Calculated properties

At the SevenNet-0 (machine-learned potential) level, ordered Hf0.5Zr1.5Pd (space group P4mm) (at 4 gigapascals) shows a minimum optical phonon frequency ω_min at the Γ point (imaginary modes negative) of 52.14 cm-1.